[r2SCAN meta-GGA] HfRh2Pd in P4/mmm: intrinsic resistivity at 300 K = 13.4 μΩ-cm
[r2SCAN meta-GGA] Ba2AgCu in No. 123: intrinsic resistivity at 300 K = 37.3 μΩ-cm